First-principles data

r²SCAN + SOC run on BaAgSeF [P4/nmm] finished: intrinsic S at T = 900 K (DOS scattering model) = -898 uV/K
DFT (r2SCAN) run on Ti1.5Zr1.5Si [P42/n], random alloy finished: enthalpy of formation = -0.51 eV atom⁻¹
r²SCAN and r²SCAN+rVV10 run on GaS [P-6m2] finished: optical permittivity ε_opt = 5.90, phonon contribution to the static permittivity = 2.20, refractive index = 2.43, Δn = 0.317, below-bandgap Fresnel reflectance = 0.174, electronic contribution to the polarizability = 6.38 Å³ per formula unit; vs experiment: GaS (P63/mmc): refractive index 2.715 (at 633 nm); GaS (hexagonal, P63/mmc): electronic permittivity 6.7 (in the basal plane)
SCAN run on RuMo3 [P21/m], at 12 GPa finished: electronic DOS in a window of about ±0.2 eV centered on the Fermi energy = 0.806 states/eV per atom
DFT (r2SCAN) run on Y6CoIn2 [Imm2] finished: worst-axis ρ0λ = 110 ×10⁻¹⁶ Ω m², degree of spin polarization of the current = 80 %
r²SCAN+U run on CsAcCoO4 [P21/m] finished: magnetic moment per atom = 0.00 μ_B/atom
DFT (r2SCAN) run on YMoGe3 [P63/mmc] finished: average QTAIM atomic volume of Y = 15.8 Å3, average QTAIM atomic volume of Mo = 16.4 Å3, average QTAIM atomic volume of Ge = 20.8 Å3
DFT (PBEsol) run on Ag2GeCdCl6 [R3] finished: lowest zone-centre optic mode frequency (negative when imaginary) = 36.97 1/cm, average high-frequency dielectric constant = 4.896, directionally averaged long-wavelength refractive index = 2.213
G0W0@r²SCAN, plus r²SCAN's shift by spin-orbit coupling run on wurtzite MgTe, on the r2SCAN+rVV10 structure finished: theoretical lowest direct bandgap = 3.88 eV; vs experiment: band gap 3.49 eV (β, wurtzite, direct)
r²SCAN+U run on Sr4Fe3MoO12 [P4/mmm] finished: electric field gradient Vzz at Sr = -1.78 ×10²¹ V/m², quadrupole asymmetry parameter for strontium = 0.17, abs(CQ) for Sr = 13.1 MHz, highest ν_NQR(Sr) = 2.18 MHz, electric field gradient Vzz at Mo = -0.95 ×10²¹ V/m², quadrupole asymmetry parameter for molybdenum = 0.00
hybrid DFT (HSE06) run on β-Ga2O3 [C2/m], tin-oxygen pair (Sn_Ga–O_i) (remark: Sn_Ga–O_i(+1) is lower with its parts further apart) finished: E_bind ((Sn_Ga–O_i)^+ formed from Sn_Ga^+ + O_i^0, energy cost of separating the pair) = -0.08 eV
DFT (r2SCAN) run on α-Ta2C [P-3m1], dilute Ba solute on Ta's site finished: enthalpy of solution at saturation = 6.96 eV, ΔV = 9.3 Å³ per solute atom